{"compound": "ZnHoCsTe3", "space_group": "Cmcm, orthorhombic", "method": "DFT (PBEsol)", "unit cell volume (Z = 4) [Å³]": 833.8}
{"compound": "Ga4RhFeY2", "space_group": "Amm2, orthorhombic", "method": "DFT (r2SCAN)", "volume of the conventional unit cell (Z = 2) [Å³]": 287.2, "volume per atom [Å³]": 17.95}
{"compound": "Al4V2Y", "space_group": "I4/mmm, tetragonal", "method": "DFT-LDA", "conventional cell volume [Å³]": 223.8, "number of atoms in the cell": 14, "volume per atom [Å³]": 15.99}
{"compound": "Ga4SiSb2Te", "space_group": "I-42m", "method": "HSE06+D3", "unit cell volume [Å³]": 420.2, "number of formula units Z": 2}
{"compound": "Ta4C3S2", "space_group": "P3m1, trigonal", "method": "DFT (r2SCAN)", "unit cell volume (18 atoms) [Å³]": 251.1}
{"compound": "Ba2SbVO6", "space_group": "Pm, monoclinic", "method": "DFT (PBEsol)", "conventional cell volume (10 atoms) [Å³]": 174.6}
{"compound": "VZrB4", "space_group": "P6/mmm, hexagonal", "method": "DFT (r2SCAN)", "volume of the unit cell (Z = 1) [Å³]": 53.94}
{"compound": "Rb6I5Br", "space_group": "C2/m, monoclinic", "method": "r2SCAN+rVV10", "unit cell volume [Å³]": 1133, "number of formula units Z": 2, "volume per atom [Å³]": 47.20}
{"compound": "LaSnBi", "space_group": "Cmcm", "method": "DFT (PBEsol)", "unit-cell volume (12 atoms) [Å³]": 360.5, "volume per atom [Å³]": 30.04}
{"compound": "TiZrSiGe", "space_group": "Pmmm, orthorhombic", "method": "DFT (PBE)", "conventional cell volume [Å³]": 68.80, "number of formula units Z": 1}
{"compound": "La4As3Te", "space_group": "Pmmm, orthorhombic", "method": "r2SCAN+rVV10", "volume of the conventional unit cell [Å³]": 243.6, "number of atoms in the cell": 8}
{"compound": "2H-MoSe2", "space_group": "P6_3/mmc, hexagonal", "method": "r2SCAN+D4", "conventional cell volume (Z = 2) [Å³]": 126.3}
{"compound": "La6Nd4Ir23", "space_group": "C2/m", "method": "DFT (r2SCAN)", "unit cell volume (132 atoms) [Å³]": 2475}
{"compound": "MgNa2Te2", "space_group": "Cmc2_1, orthorhombic", "method": "DFT (r2SCAN)", "unit cell volume [Å³]": 609.8, "number of formula units Z": 4, "volume per atom [Å³]": 30.49}
{"compound": "PtCoGeSi", "space_group": "Pmn2_1, orthorhombic", "method": "PET-OMat-S (machine-learned potential)", "volume of the unit cell [Å³]": 114.9, "number of atoms in the cell": 8}
{"compound": "Ta4Ti", "space_group": "R-3m, rhombohedral", "method": "DFT-LDA", "cell volume (hexagonal axes) [Å³]": 255.2, "number of atoms in the cell": 15}
{"compound": "Mn4ZrMg", "space_group": "F-43m, cubic", "method": "DFT (PBEsol)", "conventional cell volume [Å³]": 316.4, "number of atoms in the cell": 24}
{"compound": "MgSb2O6", "space_group": "P42/mnm", "method": "DFT (r2SCAN)", "unit cell volume (Z = 2) [Å³]": 201.8}
{"compound": "Cs3FeO3", "space_group": "P63/m", "method": "r2SCAN+rVV10", "conventional cell volume (Z = 2) [Å³]": 366.2}
{"compound": "Sc3Zn2Cd", "space_group": "P4/mmm", "method": "r2SCAN+SOC", "unit-cell volume (6 atoms) [Å³]": 117.3}
{"compound": "AlIn2Sc2N5", "space_group": "C2/m, monoclinic", "method": "DFT (r2SCAN)", "unit cell volume (20 atoms) [Å³]": 227.3, "volume per atom [Å³]": 11.36}
{"compound": "GaNaP", "space_group": "C2/m, monoclinic", "method": "DFT (PBEsol)", "cell volume [Å³]": 253.7, "number of formula units Z": 4}
{"compound": "C3H11MnNO8P2", "space_group": "P-1", "method": "r2SCAN+U+rVV10", "unit cell volume [Å³]": 450.3, "number of atoms in the cell": 52}
{"compound": "PbCaS2", "space_group": "R-3m, rhombohedral", "method": "DFT (r2SCAN)", "volume of the conventional unit cell (hexagonal axes, Z = 3) [Å³]": 300.4}